Computed values

[r²SCAN+rVV10] MgAu(100) deposited on AlGaN₂(010) [wurtzite (10-10)] (remark: this method failed a lab check: work of separation): work of separation = 1.94 J/m²
[r²SCAN+rVV10] HfSiO₄(101) deposited on cubic GaN(110): work of separation = 1.70 J/m², shortest distance across = 2.17 Å, interface dipole = -1.45 eV
[r²SCAN+rVV10] Sb₂Te(0001) deposited on LaMg₂(111): work of separation = 1.61 J/m², shortest distance across = 2.98 Å, contact potential = 0.88 eV
[r²SCAN+rVV10] SrBi₂O₄(100) deposited on RbNdS₂(101̄4): work of separation = 0.397 J/m², shortest distance across = 2.59 Å, interface dipole = -0.187 eV
[r²SCAN+rVV10] Sr-terminated cubic perovskite-type SrVO₃(001)–Mo(110) interface (remark: the interface didn't stay intact): work of separation = 1.31 J/m², work of adhesion (at most twice the metal's surface energy) = 1.31 J/m², contact angle = 128 degrees, spacing = 1.77 Å
[r²SCAN+rVV10] P4/mmm SrNb4O6(001) on R-3m Bi(01-12): work of separation = 0.860 J/m², shortest distance across = 3.39 Å, contact potential = -2.19 eV
[r²SCAN+rVV10] C2/m Y2Si2O7(010) on P42/mnm SnO2(110): work of separation = 1.12 J/m², shortest distance across = 2.05 Å, interface dipole = -2.44 eV
[r²SCAN+rVV10] Lu₂WO₆(001) deposited on BaSnO₃(110): work of separation = 2.15 J/m², shortest distance across = 1.89 Å, interface dipole = 0.272 eV
[r²SCAN+rVV10] ZnAl₂S₄(110) deposited on Ca₂Nb₂O₇(110): work of separation = 0.81 J/m², shortest distance across = 1.77 Å, interface dipole = 1.54 eV
[r²SCAN+rVV10] WS₂(0001) deposited on CuInSe₂(110): work of separation = 0.237 J/m², shortest distance across = 3.28 Å, interface dipole = -0.0426 eV
[r²SCAN+rVV10] TiAl(101) on TiAl-ended Ti3AlC(001) (antiperovskite structure): work of separation = 2.97 J/m², work of adhesion (at most twice the metal's surface energy) = 2.97 J/m², contact angle = 63.1 degrees, spacing = 2.30 Å
[r²SCAN+rVV10] Pt(001) on RuO2(100) (rutile structure): work of separation = 2.03 J/m², work of adhesion (at most twice the metal's surface energy) = 2.03 J/m², contact angle = 101 degrees, spacing = 1.42 Å